Computed values

Within HSEsol, NbS4 (space group #2) is found to have a cell volume (Z = 2) of 249.6 Å³. Li4N3V (space group #73) was studied in r²SCAN, where its conventional cell volume (64 atoms) equals 601.0 Å³. Within GGA-PBEsol, Rb2LaReN4 (space group I-4) is found to have a unit cell volume of 338.0 Å³, a number of atoms in the cell of 16 and a volume per atom of 21.13 Å³. Mg2Pt (space group #225) was studied in GGA-PBE, where its unit cell volume equals 247.4 Å³, its number of atoms in the cell equals 12 and its volume per atom equals 20.62 Å³.